DFT results

Compound; Symmetry; System; Functional; Remark; Defect formation enthalpy ΔHf [eV]
AgCuHgGeSe4; I-4; neutral vacant Cu site (VCu), 32-atom cell, chemical potentials of the pure elements; DFT (PBEsol); -; 0.5
TiAu12Ag3; P4/mmm; neutral vacant Ag site (VAg) (site 1 of 2), 32-atom cell, chemical potentials of the pure elements; MACE-MPA-0 (machine-learned potential); -; 0.6
anduoite (ruthenium diarsenide); -; neutral vacant As site (VAs), As-rich growth conditions; DFT (r2SCAN); -; 3.5
Y3IrNi2Al3; P31m; neutral Al self-interstitial (Al_i), 27-atom cell, chemical potentials of the pure elements; hybrid DFT (HSE06); doubtful: it includes the strain energy of another functional's geometry; 0.6